Calculated properties

Crystal, Space group, System, Method, Remark, Mean lengths of the given structures bonds (Ag–Ag) [Å], Mean lengths of the given structures bonds (Ag–Cu) [Å], Mean lengths of the given structures bonds (Ag–S) [Å], Mean lengths of the given structures bonds (Cu–Cu) [Å], Mean lengths of the given structures bonds (Cu–S) [Å]
SrAgxCu1−xSF (x = 0.733), #129, random-alloy phase, r²SCAN, "The cell didn't keep the structure that is given, since its atoms moved up to 1.4 Å from their sites, so its values are those of a distorted form", 3.00, 3.04, 2.75, 2.56, 2.84